1. (010) K₂CdSbH surface (P2₁/m, #11), 7.2-Å-thick slab: HSEsol calculated band gap 1.8 eV
2. Ga3Al2As5 (I-4m2), (100) surface, 6.0 Å film: HSE03 calculated band gap 0.7 eV [experiment: Al0.40Ga0.60As (alloy, F-43m): band gap 1.92 eV (film, 296 K, band-edge photoluminescence peak energy, composition by AES)]
3. LaCuGa (P-62m, #189): r2SCAN+SOC density of states within about 0.2 eV of the Fermi level 0.537 states/eV per atom
4. SrSnS₂ (Amm2, #38): r2SCAN+rVV10 electron effective mass 0.16 m_e
5. K₃PuO₄(OH)₂·2H₂O (P2₁/c, #14), calculated at 300 K: r2SCAN meta-GGA frequency below which heat is carried in 100 nm grains (50%) 40 cm-1, frequency below which heat is carried in 100 nm grains (90%) 147 cm-1
6. AuGaCl₄ (I-4, #82): r2SCAN meta-GGA lowest optical phonon at the zone centre (negative if imaginary) -47.54 cm⁻¹
7. Sc6NiTe2 (P-62m): r2SCAN meta-GGA volume 22 Å³/atom
8. ordered Mg₀.₂₅Cd₀.₇₅Te (P-43m, #215): HSE06 hybrid DFT volume 35 Å³/atom
9. BaIn₂Al₂ (I4/mmm, #139): r2SCAN meta-GGA nearest neighbours (Al–Al) 2.63 Å, nearest neighbours (In–Al) 2.87 Å, nearest neighbours (Ba–Al) 3.65 Å
10. ZnSnP₁₄ (Pnma, #62), sulfur replacing phosphorus (S(P)), 8d site (0.14, 0.05, 0.12), growth conditions most favorable to the defect: r2SCAN with HSE06 band edges formation energy with Fermi level in mid gap 0.97 eV
11. ordered Sr₀.₅Ca₀.₅Bi (P4/mmm, #123): r2SCAN+rVV10 electrons per atom (filled shells, Bi 6s) 1.9, band centre from the Fermi level (filled shells, Bi 6s) -10.77 eV, electrons per atom (filled shells, Bi 6p) 4.3, band centre from the Fermi level (filled shells, Bi 6p) -2.26 eV
12. ordered AuTe₀.₅Se₀.₅ (Cm, #8): r2SCAN+rVV10 elastic constant (C11) 38.7 GPa, elastic constant (C12) 16.8 GPa, elastic constant (C13) 25.4 GPa, elastic constant (C22) 109 GPa, elastic constant (C23) 37.1 GPa, elastic constant (C33) 52.8 GPa